Calculated properties

SrVFeP₂ (I4̄m2) / PBEsol / bulk modulus: 78 GPa